Calculated properties

formula	symmetry	functional	result
C16H20CoO10	P-1	r2SCAN+rVV10	mean Bader charge (Co) 1.44 e; mean Bader charge (H) 0.29 e; mean Bader charge (C) 0.33 e; mean Bader charge (O) -1.24 e
LaAmI4	C2/c	r2SCAN+rVV10	mean Bader charge (La) 1.40 e; mean Bader charge (Am) 1.41 e; mean Bader charge (I) -0.70 e
Zn5AgIr2Mg2	P4/mbm	r²SCAN	mean Bader charge (Mg) 1.59 e; mean Bader charge (Ir) -1.81 e; mean Bader charge (Ag) -0.22 e; mean Bader charge (Zn) 0.13 e
Hf5Ir2In4	Pbam	r²SCAN	mean Bader charge (Hf) 1.32 e; mean Bader charge (Ir) -2.15 e; mean Bader charge (In) -0.58 e